Calculated properties

At the r2SCAN+rVV10 level, (SiO<sub>2</sub>)<sub>0.953</sub>(La<sub>2</sub>O<sub>3</sub>)<sub>0.047</sub> glass (remark: a learned potential made the glass; the cells have voids; this method failed its lab check; its conductivities tend to be low) shows an Allen–Feldman κ at 600 K of 1.06 W/mK. According to r2SCAN+rVV10, HgCdSe2 (Cm) has a 44 component of the elastic stiffness tensor in Voigt notation of 18.1 GPa, a 55 component of the elastic stiffness tensor in Voigt notation of 14.6 GPa, a 66 component of the elastic stiffness tensor in Voigt notation of 9.7 GPa, a 15 component of the elastic stiffness tensor in Voigt notation of 2.4 GPa, a 25 component of the elastic stiffness tensor in Voigt notation of 5.3 GPa and a 35 component of the elastic stiffness tensor in Voigt notation of -7.5 GPa. According to r2SCAN, ordered Ge0.75Si0.25O2 (#154) has an αa (300 K) of 11.1 ×10⁻⁶ K⁻¹, a linear thermal expansion coefficient αb at 300 K of 11.1 ×10⁻⁶ K⁻¹ and an αc(300 K) of 0.9 ×10⁻⁶ K⁻¹. At the r2SCAN+rVV10 level, Ni2Si(100) grown on Ca2ZnN2(001) shows a minimum atom–atom distance between film and substrate of 1.83 Å and an interface dipole Δ of 3.62 eV. According to r2SCAN+U, GdCrRuO6 (#9) has a valence-band hole effective mass at an angle of 14° to c of 3.2 mₑ, an effective mass of holes at 14° to the bc-plane normal of 4.0 mₑ and a hole mass along the b-axis of 28 mₑ. At the r2SCAN+rVV10 level, glassy zirconium lanthanum oxide (Zr0.93La0.07O1.965) (remark: a learned potential made the glass) shows a k_min(300 K) in the Cahill-Pohl model of 1.1 W/mK, a Cahill-Pohl lower limit to the thermal conductivity at high T of 1.2 W/mK, a longitudinal speed of sound of 6.00 km s⁻¹ and a shear wave velocity of 3.08 km s⁻¹. At the r2SCAN level, Ba2Ca(BO3)2 (#166) (remark: without LO-TO splitting) shows a top zone-centre optical mode of 1229 1/cm. At the r2SCAN with HSE06 band edges level, interstitial Hf in Hf2(CN2)N2 (P-3m1) (in equilibrium with the phases into which the crystal would decompose) shows a defect formation energy at the valence band maximum (q = +4) of 0.51 eV, a defect formation energy at the valence band maximum (q = +3) of 2.43 eV, a defect formation energy at the valence band maximum (q = +2) of 3.34 eV, a defect formation energy at the valence band maximum (q = +1) of 5.45 eV, a defect formation energy at the valence band maximum (q = 0) of 7.17 eV and a defect formation energy at the valence band maximum (q = -1) of 9.95 eV. At the r2SCAN level, Sr2BiAlS5 (#36) (temp. 600 K) shows a phonon frequency below which 50% of the heat is carried for a grain size of 100 nm of 46 1/cm and a phonon frequency below which 90% of the heat is carried for a grain size of 100 nm of 296 1/cm. According to r2SCAN, Ta5Ga2Al (#140) has a minimum Al–Al interatomic distance of 2.55 Å, a minimum Ta–Ta interatomic distance of 2.55 Å and a distance between the nearest tantalum and gallium atoms of 2.70 Å. At the OFR2 level, Sr2Pd4ZnSi3 (#115) shows a formation energy from the elements of -0.71 eV/atom. According to r2SCAN+rVV10 with HSE06 band edges, Ta5Ge3(101) on a ScAl3N4(010) [wurtzite (11-20)] substrate (remark: this method failed a lab check: a barrier's change between two metals on one substrate) has an electron barrier height of 1.74 eV and a hole barrier height of 3.30 eV.